| Compound | Space group | Method | Result |
|---|---|---|---|
| ordered Rb<sub>0.5</sub>Cs<sub>2.5</sub>As | P3m1 | BEEF-vdW | volume of the conventional unit cell (8 atoms) 422.9 Å³ |
| Sc<sub>2</sub>HfPd | P4/mmm | vdW-DF-cx | volume of the conventional unit cell (Z = 1) 79.24 Å³ |
| CuNi<sub>3</sub>S<sub>4</sub> | P-43m | LDA | volume of the conventional unit cell (8 atoms) 118.0 Å³; volume per atom 14.74 Å³ |
| AgCuGa2Te2Se2 | C2 | SevenNet-0 (machine-learned potential) | volume of the conventional unit cell (Z = 2) 432.0 Å³; volume per atom 27.00 Å³ |
| Au<sub>2</sub>CuIn | I4/mmm | PBEsol | volume of the conventional unit cell (8 atoms) 132.7 Å³ |
| W<sub>3</sub>Ge | P4/mmm | r²SCAN+SOC | volume of the conventional unit cell (4 atoms) 61.93 Å³ |
| HfTaMo<sub>2</sub>O<sub>8</sub> | C2/m | PBEsol | volume of the conventional unit cell (Z = 2) 282.1 Å³; volume per atom 11.75 Å³ |
| HfTa<sub>2</sub>O<sub>7</sub> | Pna2<sub>1</sub> | r²SCAN+rVV10 | volume of the conventional unit cell 447.6 Å³; number of formula units Z 4 |
| cubic perovskite BaGeO<sub>3</sub> | Pm-3m | r²SCAN+rVV10 | volume of the conventional unit cell 59.50 Å³; number of formula units Z 1; volume per atom 11.90 Å³ |
| ZnSiPAs | I2<sub>1</sub>2<sub>1</sub>2<sub>1</sub> | HSE06 | volume of the conventional unit cell 325.3 Å³; number of formula units Z 4 |
| Sr<sub>2</sub>MnTcO<sub>6</sub> | R-3 | r2SCAN | volume of the conventional unit cell (hexagonal axes, Z = 3) 348.9 Å³; volume per atom 11.63 Å³ |
| La2Cl3Br3 | Pm | PBEsol | volume of the conventional unit cell 223.0 Å³; number of formula units Z 1 |
| CaScPt<sub>2</sub>Al | I-4m2 | PBEsol | volume of the conventional unit cell (10 atoms) 200.3 Å³ |
| half-Heusler MgPtSb | - | r2SCAN | volume of the conventional unit cell (12 atoms) 249.2 Å³ |
| SnOS | P2/m | r²SCAN+rVV10 | volume of the conventional unit cell (Z = 24) 1251 Å³ |
| RuMnPtNi | Pmmm | PBE | volume of the conventional unit cell (Z = 1) 53.00 Å³ |